First-principles data

- Ta5Cr4Rh in P4/mmm: r²SCAN cell volume (Z = 1) 149.8 Å³
- cesium lithium cobalt iodide Cs2LiCoI6 in P-3m1: PET-OMat-S (machine-learned potential) volume of the conventional unit cell (10 atoms) 414.3 Å³
- ordered Sn0.25Si0.75O2 in Immm: r²SCAN+D3(BJ)-ATM unit cell volume (24 atoms) 211.4 Å³
- intermetallic Au5Ag in P4/mmm: optPBE-vdW unit cell volume (6 atoms) 109.4 Å³
- AsP2Se6Tl in P21: MACE-MPA-0 (machine-learned potential) volume of the unit cell (Z = 2) 610.3 Å³
- half-Heusler TiIrAs in F-43m: r²SCAN volume of the conventional unit cell 205.4 Å³, number of formula units Z 4, volume per atom 17.12 Å³
- sodium beryllium phosphide NaBeP in Pnma: r²SCAN cell volume (12 atoms) 176.4 Å³
- strontium cobalt tungsten oxide Sr2CoWO6 in P-1: r²SCAN+U volume of the conventional unit cell 124.9 Å³, number of atoms in the cell 10
- UO2Cl2 in R-3m: SevenNet-l3i5+D3(BJ) (machine-learned potential) unit cell volume (hexagonal axes) 291.5 Å³, number of formula units Z 3, volume per atom 19.43 Å³
- technetium nitride Tc3N in P-6m2: r²SCAN volume of the conventional unit cell 47.64 Å³, number of formula units Z 1
- cesium gadolinium manganese telluride CsGdMnTe3 in Cmcm: r²SCAN+rVV10 cell volume 877.0 Å³, number of formula units Z 4
- scandium beryllium aluminum carbide ScBe3AlC3 in R3m: r²SCAN unit-cell volume (hexagonal axes) 217.2 Å³, number of formula units Z 3
- calcium bismuth oxide CaBi2O6 in P-31m: HSE volume of the unit cell (Z = 1) 132.3 Å³
- lithium lead ruthenium oxide LiPbRu2O8 in C2/m: r²SCAN conventional cell volume (Z = 2) 362.4 Å³, volume per atom 15.10 Å³
- intermetallic HfZrMoAu in P4/nmm: r²SCAN conventional cell volume (Z = 2) 151.6 Å³, volume per atom 18.95 Å³
- Ca2LaLiO12Ti4 in I4/mmm: SevenNet-l3i5 (machine-learned potential) volume of the conventional unit cell (Z = 2) 471.5 Å³, volume per atom 11.79 Å³
- potassium thallium bromide KTlBr4 in Pnna: HSE unit cell volume (Z = 4) 939.4 Å³
- Ag2CoCl6 in P-1: r²SCAN+U unit cell volume 436.1 Å³, number of atoms in the cell 18
- calcium aluminum silicide Ca3Al7Si5 in P31m: r²SCAN unit cell volume (15 atoms) 323.2 Å³
- ordered ZnSe0.5Te0.5 in R3m: PBE+D3(BJ) unit cell volume (hexagonal axes, 12 atoms) 304.8 Å³, volume per atom 25.40 Å³
- intermetallic W4Ir2PtAg in Pmm2: SG4 cell volume 120.2 Å³, number of formula units Z 1
- FeB-type SiTi: PET-OMat-S (machine-learned potential) volume of the conventional unit cell (8 atoms) 119.6 Å³
- AlAsBiIn in Pmm2: GGA-PBEsol conventional cell volume 119.2 Å³, number of formula units Z 1
- potassium sodium oxide K7NaO4 in P-43m: GGA-PBEsol conventional cell volume 245.8 Å³, number of formula units Z 1
- AsClO4Y4 in P2/m: MACE-MPA-0 (machine-learned potential) volume of the unit cell (10 atoms) 176.2 Å³
- yttrium titanium molybdenum oxide Y2TiMoO8 in I-4: r²SCAN volume of the unit cell 291.0 Å³, number of atoms in the cell 24
- tantalum tungsten tin telluride Ta2WSnTe8 in P3m1: LDA volume of the unit cell (Z = 1) 310.9 Å³, volume per atom 25.91 Å³
- anatase O2Ti in I41/amd: rSCAN unit cell volume 137.3 Å³, number of atoms in the cell 12
- ClCuMgP in R3m: LDA unit-cell volume (hexagonal axes, 12 atoms) 221.0 Å³
- Li6TaNbO8 in P-1: MACE-MPA-0 (machine-learned potential) unit cell volume (16 atoms) 155.9 Å³
- Mg2Sb in C2/m: r²SCAN unit-cell volume (12 atoms) 286.6 Å³
- cobalt zinc oxide Co3Zn2O8 in P63mc: GGA-PBEsol volume of the conventional unit cell 252.0 Å³, number of formula units Z 2